r²SCAN+U run on Cr₂TcO₆ (P4₂/mnm, tetragonal) finished: cell volume V (18 atoms) = 182.3 Å³, volume per atom = 10.13 Å³
r²SCAN+rVV10 run on Sc₅ZrN₄ (P-3m1, trigonal) finished: cell volume V (Z = 1) = 138.6 Å³, volume per atom = 13.86 Å³
DFT (LDA) run on ZrSiTe (P4/nmm) finished: volume of the conventional unit cell = 120.1 Å³, number of atoms in the cell = 6
HSE06+D3 run on In₂TiF₆ (P-3m1, trigonal) finished: cell volume = 160.3 Å³, number of atoms in the cell = 9